DFT results

We ran harmonic phonons (r2SCAN+U, with PBEsol+U's Born charges) on monoclinic HfO6V2 [C2/m, #12] and found that its vibrational entropy at 298 K by r2SCAN+U is 167.4 J/(mol K), its harmonic heat capacity at 298 K by r2SCAN+U is 163.8 J/(mol K), its lowest phonon among the waves that double the cell (negative if imaginary) by r2SCAN+U is 47 cm⁻¹, its ratio of the lowest phonon gap's upper edge to its lower (1 if there is no gap) by r2SCAN+U is 1.08, its highest phonon at Γ without the LO shift by r2SCAN+U is 971 cm⁻¹ and its most imaginary phonon (negative, or 0 if there is none) by r2SCAN+U is 0 cm⁻¹.

When CaCr2P2 [I4/mmm] is calculated with r2SCAN meta-GGA, the energy above hull is 0.0 meV/atom, the cohesive energy is 3.94 eV/atom, the states at Fermi level is 0.43 per eV per atom, the unenhanced Sommerfeld coefficient is 5.10 mJ/(mol K²) and the density is 3.95 g/cm³.

We ran r2SCAN meta-GGA on Gd2Co7-type Ni7Pr2 and found that its energy above hull is 0.0 meV/atom, its states at Fermi level is 0.75 per eV per atom, its unenhanced Sommerfeld coefficient is 16.02 mJ/(mol K²), its density is 8.76 g/cm³ and its net moment without 4f moments is 1.63 μB per formula unit.

We ran r2SCAN meta-GGA on tetragonal MgSnZr2 [P4/mmm, #123] and found that its lowest optical phonon at the zone centre (negative if imaginary) is 134.3 cm⁻¹, its mean linear thermal expansion coefficient at 300 K is 9.780 10⁻⁶/K, its mean Grüneisen parameter at 300 K is 1.449, its heat capacity at constant pressure at 300 K is 97.72 J/(mol K) and its entropy at 298.15 K is 138.44 J/(mol K).